{"compound": "Cu2O(111)/AlGaN2(010) [wurtzite (10-10)] stack", "method": "r2SCAN+rVV10", "W_sep [J m⁻²]": 2.25, "closest atomic contact across the interface [Å]": 1.89, "interfacial dipole [eV]": 0.12}
{"compound": "monoclinic Sb2S3", "space_group": "No. 12", "system": "interstitial sulfur, in the growth that favours it most", "method": "r2SCAN+rVV10 with HSE06 band edges", "formation energy at the VBM for charge state +2 [eV]": -0.44, "formation energy at the VBM for charge state +1 [eV]": 0.11, "formation energy at the VBM for charge state 0 [eV]": 0.38, "formation energy at the VBM for charge state -2 [eV]": 2.44}
{"compound": "tetragonal SnPt4Mg5", "space_group": "No. 123", "method": "r2SCAN", "unscreened intraband plasma energy [eV]": 6.48, "minimum unscreened plasma energy over polarizations [eV]": 5.70, "energy of the lowest-lying plasmon [eV]": 14.49, "plasmonic quality factor −ε1/ε2 at 633 nm": 0.91, "αs (opaque sample) [%]": 26, "visible light transmission (VLT) through a 10 nm film [%]": 24}
{"compound": "orthorhombic Fe4Sc3Ge4", "space_group": "No. 71", "method": "r2SCAN, with independent particles", "k_film(365 nm)": 2.29, "n_film(365 nm)": 2.66}
{"compound": "monoclinic Zn4Cd2STe2Se3", "space_group": "No. 8", "system": "-1% biaxial strain in the (001) plane", "method": "PBEsol", "strain energy Es [meV/atom]": 1.876, "mean in-plane normal stress in the tension-positive convention [GPa]": -1.108}
{"compound": "Ag6IF12", "space_group": "R-3", "method": "r2SCAN", "saturation magnetic polarisation Js [T]": 0.038, "spin polarization ratio at the Fermi level [%]": -92}
{"compound": "rhombohedral Cu2RhMgSc4", "space_group": "No. 166", "method": "r2SCAN", "real part ε1 of the complex permittivity for 633 nm light": -2.1, "ε″(633 nm)": 14}
{"compound": "monoclinic Pt2CoK2O6", "space_group": "No. 12", "method": "r2SCAN+U", "E_above_hull [meV/atom]": 0.0, "density [g cm⁻³]": 6.79, "ΔHf (incl. SOC) [eV/atom]": -1.252}
{"compound": "Ho2Mo2C3", "space_group": "C2/m", "method": "r2SCAN", "CIE L*": 73, "CIE a*": -1, "CIE 1976 b* coordinate": 9, "colour coordinate C* (CIELAB)": 9}
{"compound": "rhombohedral CoW", "space_group": "No. 166", "system": "(11-20)-oriented surface, 8.0 Å film", "method": "PBEsol", "magnetic moment [μ_B/atom]": 0.3}
{"compound": "tetragonal Al4AuCuY6", "space_group": "No. 139", "method": "PBEsol", "DOS within ~0.4 eV of EF [states/eV per atom]": 0.641, "modulus of rigidity (Hill average) [GPa]": 31.50, "E_VRH [GPa]": 82.39, "elastic stiffness constant C11 [GPa]": 127.3, "elastic stiffness constant C12 [GPa]": 19.16, "elastic stiffness constant C13 [GPa]": 66.33}
{"compound": "trigonal Cd4Mg2SeTe5", "space_group": "No. 156", "method": "HSE06", "theoretical largest energy gap near the Fermi level [eV]": 1.480, "theoretical energy separation between the highest filled and lowest empty states [eV]": 1.480}
{"compound": "triclinic NbTl3S4", "space_group": "No. 2", "method": "r2SCAN+rVV10", "formation energy from the elements [eV/atom]": -0.8}
{"compound": "MgZr5In6", "space_group": "C2/m", "method": "r2SCAN", "ρλ along the worst axis [×10⁻¹⁶ Ω m²]": 36.6}
{"compound": "rhombohedral Zn2TlCsCl8", "space_group": "No. 148", "method": "r2SCAN+rVV10 shifted to the HSE06 gap", "RI at 589 nm (polarization ⊥ c)": 1.95, "n (E ∥ c, λ = 589 nm)": 1.98}
{"compound": "rhombohedral Rb3SbTe3Se", "space_group": "No. 160", "method": "G0W0 with spin-orbit coupling", "theoretical VBM–CBM gap [eV]": 2.0}
{"compound": "orthorhombic IrLaGe2", "space_group": "No. 63", "system": "(001)-oriented surface, outermost layer IrLaGe2, subsurface IrLaGe2", "method": "r2SCAN", "shift of the outer La atoms toward the vacuum, relative to the slab midplane [Å]": -0.21, "shift of the outer Ir atoms toward the vacuum, relative to the slab midplane [Å]": -0.06}
{"compound": "hexagonal AgYO2", "space_group": "No. 194", "method": "LDA+U", "low-frequency dielectric constant": 10}
{"compound": "cubic Fe4MgY", "space_group": "No. 216", "method": "r2SCAN+SOC", "spin magnetization [T]": 1.12}
{"compound": "cubic TlLi4F7", "space_group": "No. 216", "method": "r2SCAN", "me* (DOS) [mₑ]": 0.86, "Nc at 300 K [cm⁻³]": 2e+19, "effective mass of holes [mₑ]": 6.8, "hole DOS mass mdh [mₑ]": 20, "hole effective density of states (Nv) at 300 K [cm⁻³]": 2.3e+21, "valence-band separation Ev1 − Ev2 [eV]": 0.00}
{"compound": "Zn2AlO2N", "space_group": "Cmc21", "system": "Al and Zn on each other's sites, charge: 0", "method": "r2SCAN", "formation energy of a close antisite pair [eV]": 0.76}
{"compound": "tetragonal AuIr2B2", "space_group": "No. 139", "method": "r2SCAN", "ε2^inter(0.5 eV)": 21, "ε2^inter(0.75 eV)": 16, "ε2^inter(1 eV)": 20, "ε2^inter(1.25 eV)": 26, "ε2^inter(1.5 eV)": 30, "ε2^inter(2 eV)": 28}
{"compound": "Si2CN4", "space_group": "Aea2", "method": "r2SCAN+D4", "theoretical minimum direct energy gap [eV]": 4.962}
{"compound": "tetragonal La5As4Br", "space_group": "No. 87", "method": "r2SCAN+rVV10", "As 4p PDOS per atom integrated over occupied states": 3.8, "barycentre of the filled part of the As 4p band referenced to the Fermi energy [eV]": -2.57, "Br 4p PDOS per atom integrated over occupied states": 5.1, "barycentre of the filled part of the Br 4p band referenced to the Fermi energy [eV]": -6.50}